r2SCAN meta-GGA gives Ti₂Al in P6₃/mmc a lowest zone-centre optic mode frequency (negative when imaginary) of 131.0 cm-1, a linear CTE α_avg (300 K) of 8.195 ppm/°C, a Grüneisen parameter at room temperature of 1.298, a constant-pressure heat capacity (Cp) at room temperature of 69.54 J/(mol K) and a S at 298.15 K of 77.49 J/(mol K).
PET-OMAD-S (machine-learned potential) predicts that T2-MgAl₂C₂ has a lowest zone-centre optic mode frequency (negative when imaginary) of 223.5 cm-1, a linear CTE α_avg (300 K) of 11.44 ppm/°C, a basal-plane linear expansion coefficient α⊥ at room temperature of 7.385 ppm/°C, a linear thermal expansivity along c at room temperature of 19.55 ppm/°C, a Grüneisen parameter at room temperature of 1.797 and a constant-pressure heat capacity (Cp) at room temperature of 90.45 J/(mol K).